DFT results

compound	space group	case	functional	result	experiment
Zr3Fe3BeSi2	P-62m	double counting: fixed, bands: r2scan, kelvin: 600	r2SCAN+DMFT at 600 K with a fixed double counting, paramagnetic	DMFT gap in the paramagnetic phase 0.0 eV	-
V2Cr2C3	C2/m	-	r2SCAN+DMFT at 600 K with a fixed double counting, paramagnetic	DMFT gap in the paramagnetic phase 0.0 eV; ratio of the DMFT effective mass to the band mass 1.29; electronic specific heat coefficient γ per formula unit from dynamical mean-field theory 15.2 mJ/(mol K²); maximum instantaneous local moment along a single axis (DMFT) 1.95 Bohr magnetons; largest screened local moment along one axis from paramagnetic DMFT 0.29 Bohr magnetons	-
ScCoPdIn	F-43m	double counting: fixed, bands: r2scan, kelvin: 600	r2SCAN+DMFT at 600 K with a fixed double counting, paramagnetic	DMFT gap in the paramagnetic phase 0.0 eV; largest screened local moment along one axis from paramagnetic DMFT 0.80 Bohr magnetons; maximum instantaneous local moment along a single axis (DMFT) 1.54 Bohr magnetons	-
MnFeGa	P6_3/mmc	double counting: fixed, bands: pbesol, kelvin: 600	PBEsol+DMFT at 600 K with a fixed double counting, paramagnetic	DMFT gap in the paramagnetic phase 0.0 eV; largest screened local moment along one axis from paramagnetic DMFT 3.29 Bohr magnetons; maximum instantaneous local moment along a single axis (DMFT) 3.50 Bohr magnetons	-
Sc2Ti3Si4	P2_1/c	-	r2SCAN+DMFT at 600 K with a fixed double counting, paramagnetic	DMFT gap in the paramagnetic phase 0.0 eV; ratio of the DMFT effective mass to the band mass 1.10; electronic specific heat coefficient γ per formula unit from dynamical mean-field theory 17.2 mJ/(mol K²); maximum instantaneous local moment along a single axis (DMFT) 1.63 Bohr magnetons; largest screened local moment along one axis from paramagnetic DMFT 0.20 Bohr magnetons	-
Ti2ReB2	P4/mbm	-	PBEsol+DMFT at 600 K with a fixed double counting, paramagnetic	DMFT gap in the paramagnetic phase 0.0 eV; ratio of the DMFT effective mass to the band mass 1.06; electronic specific heat coefficient γ per formula unit from dynamical mean-field theory 2.6 mJ/(mol K²); DMFT instantaneous local magnetic moment 1.549 Bohr magnetons; long-lived local magnetic moment (DMFT) 0.04 Bohr magnetons	-
beta-CoAl	-	double counting: fixed, bands: pbesol, kelvin: 600	PBEsol+DMFT at 600 K with a fixed double counting, paramagnetic	DMFT gap in the paramagnetic phase 0.0 eV; ratio of the DMFT effective mass to the band mass 1.42; electronic specific heat coefficient γ per formula unit from dynamical mean-field theory 2.2 mJ/(mol K²); largest screened local moment along one axis from paramagnetic DMFT 0.15 Bohr magnetons; maximum instantaneous local moment along a single axis (DMFT) 1.32 Bohr magnetons	CoAl (Pm-3m): band gap 0 eV (metallic, no gap)
Mn3Al2B2	Cmmm	-	r2SCAN+DMFT at 600 K with a fixed double counting, paramagnetic	DMFT gap in the paramagnetic phase 0.0 eV; maximum instantaneous local moment along a single axis (DMFT) 2.40 Bohr magnetons	-
Gd2CrNiSi4	Pmmn	double counting: fixed, bands: r2scan, kelvin: 600	r2SCAN+DMFT at 600 K with a fixed double counting, paramagnetic	DMFT gap in the paramagnetic phase 0.0 eV; long-lived local magnetic moment (DMFT) 1.75 Bohr magnetons; DMFT instantaneous local magnetic moment 2.6 Bohr magnetons	-
MgFeGaO4	Imma	double counting: following, bands: pbesol, kelvin: 600	PBEsol+DMFT at 600 K with no U on the anions, paramagnetic	DMFT gap in the paramagnetic phase 2.1 eV; largest screened local moment along one axis from paramagnetic DMFT 4.64 Bohr magnetons; maximum instantaneous local moment along a single axis (DMFT) 4.67 Bohr magnetons	-
VMn7C	P4/mmm	double counting: fixed, bands: r2scan, kelvin: 600	r2SCAN+DMFT at 600 K with a fixed double counting, paramagnetic	DMFT gap in the paramagnetic phase 0.0 eV; largest screened local moment along one axis from paramagnetic DMFT 3.31 Bohr magnetons; maximum instantaneous local moment along a single axis (DMFT) 3.54 Bohr magnetons	-
Sr7Ni2Pd15	P-3m1	double counting: following, bands: r2scan, kelvin: 600	r2SCAN+DMFT at 600 K, paramagnetic	DMFT gap in the paramagnetic phase 0.0 eV; largest screened local moment along one axis from paramagnetic DMFT 0.91 Bohr magnetons; maximum instantaneous local moment along a single axis (DMFT) 1.08 Bohr magnetons	-